Simulation summary

Q: What does r2SCAN give for palladium cadmium antimonide (PdCdSb) [F-43m]?
A: The enthalpy of formation is -0.4 eV/atom.

Task: estimate the r2SCAN result for the Cr-Ga compound Cr4Ga [I4/m].
Answer: slope of ln(magnetic moment) vs. ln(volume) 1.63 and bulk modulus 106 GPa

Task: estimate the r2SCAN result for the Sr-Ag-Au compound Sr5AgAu [P2_1/m].
Answer: calculated E_gap with SO coupling 0.00 eV

Q: What does r2SCAN give for InGa7B8F32 [I-42m]?
A: The net magnetization is 0.0 Bohr magnetons per atom.

Task: estimate the r2SCAN result for Zr3Hg [Pm-3n].
Answer: net magnetization 0.0 Bohr magnetons per atom

Task: estimate the r2SCAN+U result for sodium iron aluminum oxide (Na4FeAl3O8) [P1].
Answer: E_hull 15 meV per atom and mass density 2.93 g/cm³

Task: estimate the HISS result for a (001) slab of scandium iron phosphide (ScFe4P2) [P4_2/mnm] (8.8 Å thick layer).
Answer: calculated Eg 0.0 eV

Task: estimate the r2SCAN+rVV10 result for Bi2O4Se2 [C2/m].
Answer: calculated direct band gap 0.68 eV